Calculated properties

1. NbBi2LiO6 [R3]: r2SCAN, static, by perturbation theory powder-averaged static SHG coefficient 8.01 pm/V, largest zero-frequency second-harmonic coefficient d for co-polarized fields 10.03 pm/V
2. TeO2 (tellurium(IV) oxide) [Fdd2]: r2SCAN, static, by perturbation theory powder-averaged static SHG coefficient 4.01 pm/V, largest zero-frequency second-harmonic coefficient d for co-polarized fields 6.25 pm/V